Formula  Space group  Method  Result
MgSiN2  P3m1  PET-OMAD-S (machine-learned potential)  unit-cell volume (Z = 1) 43.56 Å³; volume per atom 10.89 Å³
MoW5N6  Imm2  PBEsol  unit cell volume (24 atoms) 241.9 Å³
Ag8Bi7TiF32  I4/mmm  r²SCAN0  unit cell volume 1408 Å³; number of atoms in the cell 96
Fe3PdCo3  R3  PBEsol  conventional cell volume (hexagonal axes) 241.7 Å³; number of formula units Z 3
Mo3W4  C2/m  r2SCAN  unit cell volume 221.1 Å³; number of atoms in the cell 14; volume per atom 15.79 Å³
SnSiC2  P6_3mc  r²SCAN+D3(BJ)  unit cell volume 104.4 Å³; number of formula units Z 2
PtRu4Sc5  P4/mmm  r2SCAN  cell volume (Z = 1) 165.2 Å³
SnLiAs  P6_3mc  r2SCAN  unit-cell volume 142.1 Å³; number of atoms in the cell 6
Li2HfTaIrPtGa2  R3m  HSE06  volume of the unit cell (hexagonal axes, Z = 3) 355.4 Å³
V2H (divanadium hydride)  P4_2/mnm  r2SCAN  conventional cell volume 57.54 Å³; number of formula units Z 2
Zr2AgS4  Fd-3m  r2SCAN  unit cell volume 1233 Å³; number of atoms in the cell 56
PdRu3Sc4  Cmmm  r2SCAN  cell volume V (16 atoms) 267.0 Å³
ThGeO4 (thorium orthogermanate)  I4_1/a  r²SCAN+D3(BJ)-ATM  unit cell volume 304.9 Å³; number of atoms in the cell 24; volume per atom 12.70 Å³
RaSr2PdO5  Immm  PET-MAD-S 1.6 (machine-learned potential)  cell volume V 280.9 Å³; number of atoms in the cell 18; volume per atom 15.60 Å³
Li3PdGa2Al3  P-62m  r²SCAN-L  volume of the conventional unit cell (Z = 1) 137.4 Å³
LiPdH3  Pm-3m  r2SCAN  volume of the conventional unit cell 42.15 Å³; number of atoms in the cell 5; volume per atom 8.430 Å³